DFT results

monoclinic Sn₂SeS₃ (space group Pm)
functional: DFT-HSE06
electronic permittivity: 6.95
refractive index: 2.64
birefringence: 0.496
reflectance below the gap: 0.202
electronic polarisability: 22.8 Å³ per formula unit

NaMnSi2O6 (space group C2/c)
functional: DFT-HSE06
electronic permittivity: 3.19
refractive index: 1.78
birefringence: 0.118
reflectance below the gap: 0.079
electronic polarisability: 10.7 Å³ per formula unit
lab value: refractive index 1.795 (namansilite (pyroxene), at 589 nm, middle principal value, natural mineral)

rhombohedral CaFe₂Ti₂(PO₄)₆ (space group R3)
functional: r2SCAN+U and HSE06
electronic permittivity: 6.68
ionic permittivity: 14.2
refractive index: 2.59
birefringence: 0.197
reflectance below the gap: 0.196
electronic polarisability: 68.5 Å³ per formula unit

rhombohedral SrCa₈Sb₆ (space group R3̄)
functional: DFT-HSE06
electronic permittivity: 7.40
refractive index: 2.72
birefringence: 0.118
reflectance below the gap: 0.214
electronic polarisability: 83.7 Å³ per formula unit

triclinic Ho₂Zn(SO₄)₂(TeO₃)₂ (space group P1̄)
functional: DFT-r2SCAN
electronic permittivity: 3.31
ionic permittivity: 5.92
refractive index: 1.82
birefringence: 0.104
reflectance below the gap: 0.084
electronic polarisability: 29.3 Å³ per formula unit

olivine LiMnPO₄, cell and ions relaxed in r2SCAN+U
functional: DFT-HSE06
remark: on the structure from r²SCAN+U
electronic permittivity: 2.79

rhombohedral MgCN₂ (space group R3̄m)
functional: DFT-r2SCAN
electronic permittivity: 3.22

triclinic CaAgF₆ (space group P1̄)
functional: DFT-HSE06
electronic permittivity: 3.99
refractive index: 2.00
birefringence: 0.878
reflectance below the gap: 0.111
electronic polarisability: 13.2 Å³ per formula unit

PtIn8O8 (space group Fm-3m)
functional: DFT-HSE06
electronic permittivity: 6.31
refractive index: 2.51
birefringence: 0.000
reflectance below the gap: 0.185
electronic polarisability: 41.1 Å³ per formula unit

rhombohedral KBO₂ (space group R3̄c)
functional: DFT-r2SCAN
electronic permittivity: 2.32
ionic permittivity: 3.09
refractive index: 1.52
birefringence: 0.102
reflectance below the gap: 0.043
electronic polarisability: 4.14 Å³ per formula unit
lab value: refractive index 1.45 (at 589 nm, least principal value)

monoclinic LaPSe₄ (space group P2₁/m)
functional: DFT-HSE06
electronic permittivity: 5.70
refractive index: 2.39
birefringence: 0.314
reflectance below the gap: 0.168
electronic polarisability: 25.1 Å³ per formula unit

CaC2 (space group Immm)
functional: DFT-HSE06
electronic permittivity: 3.52
refractive index: 1.88
birefringence: 0.247
reflectance below the gap: 0.093
electronic polarisability: 5.34 Å³ per formula unit
lab value: CaC2 (I4/mmm): size of the birefringence 0.05 (at 589 nm); CaC2 (phase not stated): refractive index 1.75 (at 589 nm, tetragonal form)

rhombohedral CuV₃(PO₄)₆ (space group R3)
functional: DFT-HSE06
electronic permittivity: 4.80
refractive index: 2.19
birefringence: 0.055
reflectance below the gap: 0.139
electronic polarisability: 56.2 Å³ per formula unit

cubic Cs₂LiIr(CN)₆ (space group Fm3̄m)
functional: DFT-HSE06
electronic permittivity: 2.54
refractive index: 1.59
birefringence: 0.000
reflectance below the gap: 0.053
electronic polarisability: 25.0 Å³ per formula unit

thortveitite (Sc2Si2O7) (space group C2/m)
functional: PBE0
electronic permittivity: 3.14
lowest optical vibration at Γ: 144 cm⁻¹
highest vibration at Γ, with the longitudinal shift: 1233 cm⁻¹

rhombohedral KHoS₂ (space group R3̄m)
functional: r2SCAN and r2SCAN+rVV10
electronic permittivity: 4.51
ionic permittivity: 6.38
refractive index: 2.12
birefringence: 0.253
reflectance below the gap: 0.129
electronic polarisability: 12.9 Å³ per formula unit